First-principles data

Q: What does MS1 give for CaMgSe2 [Amm2]?
A: The unit cell volume (Z = 6) is 689.1 Å³.

Task: estimate the r2SCAN+rVV10 result for Cd31CmPTe23S8 [Cm, no. 8].
Answer: unit cell volume (128 atoms) 4081 Å³

Task: estimate the DFT (r2SCAN) result for Rb2MgO2 [Ibam, no. 72].
Answer: unit cell volume 379.0 Å³ and number of atoms in the cell 20

Task: estimate the r2SCAN+U+rVV10 result for TlBiVBr6 [P-31c].
Answer: unit cell volume (Z = 2) 613.6 Å³

Task: estimate the r2SCAN+rVV10 result for PaPuCl5 [P21/m, no. 11].
Answer: unit cell volume (Z = 2) 362.7 Å³

Q: What does DFT (PBEsol) give for GeSnO3 [Pm-3m, no. 221]?
A: The unit cell volume (5 atoms) is 63.95 Å³.

Task: estimate the MACE-MPA-0 (machine-learned potential) result for Sn2HfGe3Si2O16 [Pmm2].
Answer: unit cell volume (24 atoms) 247.8 Å³

Task: estimate the DFT (r2SCAN) result for Mn11Si8 [Pnma, no. 62].
Answer: unit cell volume 950.0 Å³ and number of atoms in the cell 76

Task: estimate the DFT (r2SCAN) result for Ti2NbAl [Cmcm, no. 63].
Answer: unit cell volume 268.0 Å³ and number of atoms in the cell 16

Q: What does DFT-LDA give for MoP [P-6m2, no. 187]?
A: The unit cell volume is 27.85 Å³ and the number of formula units Z is 1.

Task: estimate the DFT (r2SCAN) result for CoNi4 [I4/m, no. 87].
Answer: unit cell volume (Z = 2) 105.5 Å³

Q: What does rev-vdW-DF2 give for MoAlB MAB phase [Cmcm]?
A: The unit cell volume (Z = 4) is 139.9 Å³.

Task: estimate the MACE-MPA-0 (machine-learned potential) result for Ag5PO4Te [P4/nmm, no. 129].
Answer: unit cell volume (Z = 2) 374.4 Å³

Q: What does DFT (PBEsol) give for FePtCdPb [P4mm, no. 99]?
A: The unit cell volume (Z = 1) is 71.31 Å³.

Q: What does WC give for GaSc3N4 [Pmm2, no. 25]?
A: The unit cell volume is 102.0 Å³ and the number of formula units Z is 1.

Q: What does MACE-MPA-0 (machine-learned potential) give for LaTaO4 [P2/c, no. 13]?
A: The unit cell volume is 168.9 Å³, the number of formula units Z is 2 and the volume per atom is 14.07 Å³.

Q: What does DFT (PBE) give for CPb3 [P-4m2]?
A: The unit cell volume (Z = 1) is 114.0 Å³.

Task: estimate the DFT (r2SCAN) result for SiS2 [I212121, no. 24].
Answer: unit cell volume (Z = 8) 517.4 Å³ and volume per atom 21.56 Å³

Task: estimate the DFT (PBE) result for fcc Au.
Answer: unit cell volume (4 atoms) 71.76 Å³

Task: estimate the DFT (r2SCAN) result for Li4SiS4 [P42/nmc].
Answer: unit cell volume 347.8 Å³ and number of atoms in the cell 18

Q: What does vdW-DF2 give for C4H6Se4 [P21/c, no. 14]?
A: The unit cell volume (28 atoms) is 408.3 Å³.

Task: estimate the PET-MAD-S 1.6 (machine-learned potential) result for ZrPt2 [Immm, no. 71].
Answer: unit cell volume 105.4 Å³ and number of atoms in the cell 6

Q: What does r2SCAN+rVV10 give for PbB2S2OF2 [Cm, no. 8]?
A: The unit cell volume is 247.0 Å³ and the number of formula units Z is 2.

Q: What does PET-OMAD-S+D3(BJ) (machine-learned potential) give for 2H-SnS2 [P-3m1, no. 164]?
A: The unit cell volume is 63.03 Å³, the number of formula units Z is 1 and the volume per atom is 21.01 Å³.